Computed values

## YCrPt6 [P4/mmm]
r²SCAN results
logarithmic derivative of the magnetic moment with respect to volume: 0.64
incompressibility K: 205 GPa

## ZrZnSb₂ [Amm2, No. 38]
r²SCAN results
imaginary part of the interband dielectric function at 3 eV: 15
imaginary part of the interband dielectric function at 5 eV: 9.9

## Ge-I, nearest-neighbor Va_Ge–B_Ge pair
HSE06 results
remark: shallow levels aren't counted
most positive stable net charge: 0 e
lowest stable charge state q_min: -3 e

## junction between InAs and InP₀.₆₂₅As₀.₃₇₅ on InAs₀.₅P₀.₅(001)
HSE06 with spin–orbit coupling results
conduction band step from InAs to InP0.625As0.375: 0.293 eV
valence band step from InP0.625As0.375 to InAs: 0.295 eV
calculated bandgap of InAs: 0.315 eV
calculated bandgap of InP0.625As0.375: 0.903 eV

## YNiIn₂ [Cmcm, No. 63]
r²SCAN results
DOS(E_F): 0.41 per eV per atom

## Ba₂GaNbO₆ [Fm3̄m, No. 225]
r²SCAN results
mean Bader charge on barium atoms: 1.58 e
mean Bader charge on gallium atoms: 2.00 e
mean Bader charge on niobium atoms: 2.81 e
mean Bader charge on oxygen atoms: -1.33 e

## CaNbWO₆ [Pc, No. 7]
r2SCAN+U results
single-crystal elastic constant C46: -5.2 GPa

## Sr2Ag2SbP [P-6m2], at 600 K
r2SCAN+rVV10 results
phononic part of the thermal conductivity for heat flow along the crystallographic a axis: 0.88 W/m·K
phonon thermal conductivity along b: 0.88 W/m·K
c-axis lattice thermal conductivity: 0.60 W/m·K

## Li₄In₂Al₂Se₃S₅ [P1, No. 1], (100) in-plane biaxial strain of +0.5%
PBEsol+D3 results
calculated bandgap energy: 2.6 eV

## Rb₂TbYO₄ [P3̄m1, No. 164], point defect Mg_Tb
r2SCAN with HSE06 band edges results
emission FWHM at room temperature for electron capture in charge state 0: 0.66 eV

## AlB2-type HfB2 [P6/mmm], (11-20) surface, 9.4 Å film
LDA results
work function: 4.4 eV
lab value: HfB2 (P6/mmm): work function = 3.6 eV (298 K)

## Ta5Pt [C2/m], +0.75% biaxial strain in the (100) plane
optB88-vdW results
mean atomic volume: 18 A^3/atom

## Ta₄WC₂N₃ [P3m1, No. 156]
rSCAN results
formation energy: -0.9 eV/atom

## double perovskite Ba₂NiMoO₆, point defect Va_Ni⁰, nickel-rich environment
r2SCAN+U results
total moment difference (final − initial): 0.0 μ_B

## TaGe₂ [P6₂22, No. 180]
PBEsol with spin–orbit coupling results
a-axis resistivity at room temperature: 41 uOhm cm
resistivity parallel to c at room temperature: 38 uOhm cm
lab value: resistivity = 70.5 μΩ cm (298 K), resistivity = 35 μΩ cm (CrSi2 type, 298 K)

## Cs3(B12H12)Br [R-3m], (11-20) surface, ending in half a plane of Cs over 2 H
r²SCAN results
outward relaxation of surface Cs atoms relative to the slab center: -0.29 Å

## CaPd4In6 [I-42m]
r²SCAN results
Pd 4d electron count per atom (filled states): 9.3
centre of gravity of the occupied Pd 4d states with respect to the Fermi energy: -3.25 eV
In 5s electron count per atom (filled states): 1.2
centre of gravity of the occupied In 5s states with respect to the Fermi energy: -5.34 eV
In 5p electron count per atom (filled states): 2.0
centre of gravity of the occupied In 5p states with respect to the Fermi energy: -2.75 eV

## ZrMnPd₆ [P4/mmm, No. 123]
r²SCAN results
C13: 145.8 GPa
C33: 226.4 GPa
C44: 96.97 GPa
maximum site-projected spin moment: 4.335 μ_B
polycrystalline Poisson's ratio ν (Hill average): 0.329
polycrystalline longitudinal elastic wave velocity v_l: 4.968 km/s

## IrSb [P6₃/mmc, No. 194], +2.4% uniaxial deformation along [11̄00]
HSE06 results
softest optical mode frequency at q = 0 (negative if unstable): 34.16 1/cm

## La₄AuPTe₂ [P2/m, No. 10]
r2SCAN+rVV10 results
La 5d partial density of states at the Fermi level per eV per La atom: 1.09
La 4f partial density of states at the Fermi level per eV per La atom: 0.11
Au 5d partial density of states at the Fermi level per eV per Au atom: 0.052
P 3p partial density of states at the Fermi level per eV per P atom: 0.070
Te 5s partial density of states at the Fermi level per eV per Te atom: 0.011
Te 5p partial density of states at the Fermi level per eV per Te atom: 0.11

## NiSeO4 [Pmn21]
r2SCAN+U results
electron effective mass for density of states calculations: 0.49 m_0
300 K effective density of conduction-band states N_C: 8.6e+18 cm⁻³
splitting between the lowest CB and the next like-spin CB: 0.30 eV
hole effective mass: 5.5 m_0
effective hole mass for density of states calculations: 4.8 m_0
N_V (300 K): 2.7e+20 cm⁻³

## Al4SnSiTe2 [I-4]
PET-OMAD-S+D3(BJ) (machine-learned potential) results
mean atomic volume: 27 A^3/atom

## bixbyite In2O3 [Ia-3], Co on In's site, site 8a at 0 0 0
r2SCAN with HSE06 band edges results
remark: further charges may be stable
zero-phonon transition energy for hole capture by the q = 0 defect: 1.48 eV
reorganization energy for hole capture by the q = 0 defect: 0.40 eV
avg. phonon energy (h⁺ capture at q = 0): 66 meV
lower bound on the Huang–Rhys factor S for hole capture in charge state 0: 6.1
classical nonradiative hole-trapping barrier (defect charge 0 before capture): 0.72 eV
luminescence band maximum for radiative capture of a hole by the defect with charge 0: 1.08 eV

## BeCd₆S₇ [R3, No. 146]
optPBE-vdW results
calculated smallest direct gap: 1.307 eV

## Y₂Cu₃Ga [Imm2, No. 44]
r²SCAN results
ρλ product along the least favorable axis: 15.0 ×10⁻¹⁶ Ω m²

## SrBi2Nb2O9 [Cmc21], Cr on Nb's site
r2SCAN with HSE06 band edges results
trap level E_t − E_v (+/0): 1.61 eV
trap depth E_c − E_t (+/0): 2.02 eV
trap level E_t − E_v (2-/3-): 3.48 eV
trap depth E_c − E_t (2-/3-): 0.15 eV

## CrCu₃ [I4/mmm, No. 139]
HSE06 results
mean atomic volume: 13 A^3/atom

## NaClF₆ [R3̄, No. 148]
HSE06+BSE results
exciton binding energy (lowest direct state): 2.296 eV
lowest bright exciton energy: 2.691 eV
photon energy at which the absorption coefficient reaches 10 μm⁻¹: 2.596 eV

## amorphous Ge26Te74
a learned potential results
density: 5.307 g/cm^3
number density n: 28.208 atoms/nm³
average coordination: 2.665

## Ag₂HgGeTe₄ [I4̄2m, No. 121]
HSE06 results
calculated smallest direct gap: 0.255 eV

## YPd₁₄Bi [P4/mmm, No. 123]
HSE06 results
calculated bandgap energy: 0.0 eV

## CsInUTe₃ [P2₁/m, No. 11]
r2SCAN+rVV10 results
V_zz(Cs): -4.48 ×10²¹ V/m²
cesium electric field gradient (EFG) asymmetry parameter: 0.82
abs(C_Q) for Cs: 0.372 MHz
highest Cs NQR frequency: 0.074 MHz
V_zz(In): 4.55 ×10²¹ V/m²
indium electric field gradient (EFG) asymmetry parameter: 1